{"compound": "CrAl6", "space_group": "Cmcm", "method": "r2SCAN meta-GGA", "formation energy [eV/atom]": -0.04}
{"compound": "RbCuRuF6", "space_group": "C2/c", "method": "r2SCAN meta-GGA", "energy above hull [meV/atom]": 41, "cohesive energy [eV/atom]": 3.95, "density [g/cm³]": 4.32}
{"compound": "ZnPd3O7", "space_group": "R-3", "system": "temperature: 300", "method": "Boltzmann equation in r²SCAN", "mean lattice thermal conductivity at 300 K by the Boltzmann equation in r2SCAN [W/(m K)]": 38.56, "lattice thermal conductivity in r2SCAN at 300 K in the worst direction [W/(m K)]": 7.98, "ratio of the lattice thermal conductivity in r2SCAN at 300 K in the best direction to that in the worst": 6.7, "mean width of the phonons, as a share of their frequency, in r2SCAN at 300 K [%]": 0.6, "share of the lattice thermal conductivity that is tunnelling between modes at 300 K by the Boltzmann equation in r2SCAN [%]": 1.01}
{"compound": "Ag2MnSbS4", "space_group": "Pmn21", "method": "r2SCAN meta-GGA", "site moments (Mn) [μB]": 3.93, "site moments (Sb) [μB]": -0.05}
{"compound": "Ba2MgPt4Ga3", "space_group": "P-4m2", "method": "r2SCAN meta-GGA", "reflectance (450 nm) [%]": 43, "reflectance (550 nm) [%]": 58, "reflectance (633 nm) [%]": 59, "reflectance (650 nm) [%]": 57}
{"compound": "SrSnSb2", "space_group": "I4/mcm", "method": "r²SCAN+rVV10", "electrons per atom (filled shells, Sn 5s)": 1.5, "band centre from the Fermi level (filled shells, Sn 5s) [eV]": -7.64, "electrons per atom (filled shells, Sn 5p)": 2.4, "electrons per atom (filled shells, Sb 5s)": 1.7, "band centre from the Fermi level (filled shells, Sb 5s) [eV]": -8.86, "electrons per atom (filled shells, Sb 5p)": 3.9}
{"compound": "K2CdTe2", "space_group": "Ibam", "method": "GGA-PBEsol", "lowest optical phonon at the zone centre (negative if imaginary) [cm⁻¹]": 44.37, "mean electronic relative permittivity": 5.038, "long-wavelength refractive index (mean over directions)": 2.244}
{"compound": "La2PtCuSi4", "space_group": "Amm2", "method": "r2SCAN meta-GGA", "interband ε2 (3 eV)": 12, "interband ε2 (5 eV)": 7.8}
{"compound": "Fe4PtNi5", "space_group": "C2/m", "method": "GGA-PBEsol", "volume [Å³/atom]": 11.3}
{"compound": "ScZr2Pd", "space_group": "I4/mmm", "method": "r2SCAN meta-GGA", "states at the Fermi level per eV per atom of its element (Sc 3d)": 0.93, "states at the Fermi level per eV per atom of its element (Zr 4d)": 1.20, "states at the Fermi level per eV per atom of its element (Pd 4d)": 0.19}
{"compound": "BaAg6O4", "space_group": "Pnna", "system": "T/K = 300", "method": "r2SCAN meta-GGA", "lattice thermal conductivity within one 100 nm grain (a) [W/(m K)]": 0.49, "lattice thermal conductivity within one 100 nm grain (b) [W/(m K)]": 0.56, "lattice thermal conductivity within one 100 nm grain (c) [W/(m K)]": 0.60}
{"compound": "ordered LaSn0.25Si0.75", "space_group": "Cm", "method": "r2SCAN meta-GGA", "field gradient Vzz (Sn) [×10²¹ V/m²]": -16.1, "field gradient's asymmetry (Sn)": 0.61}
{"compound": "Li3Ni2SbO6", "space_group": "C2/m", "method": "r²SCAN+U", "sizes of spin moments (with spin-orbit coupling, Ni) [μB]": 1.68}
{"compound": "CsKI2O6", "space_group": "Pm", "system": "(001) biaxial strain, ε_∥ = +1.5%, ε_⊥ = 0", "method": "MACE-MPA-0+D3(BJ) (machine-learned potential)", "energy relative to the unstrained cell [meV/atom]": 1.770, "mean in-plane stress, positive in tension [GPa]": 0.931}
{"compound": "ScMnNi", "space_group": "Imma", "method": "r2SCAN meta-GGA", "elastic constant (C44) [GPa]": 68.1, "elastic constant (C55) [GPa]": 76.8, "elastic constant (C66) [GPa]": 58.5}
{"compound": "Sc2O2S", "space_group": "P63/mmc", "method": "GW (G0W0 from r²SCAN)", "calculated least direct gap [eV]": 4.33, "quasiparticle weight at valence top": 0.78, "quasiparticle weight at conduction bottom": 0.78}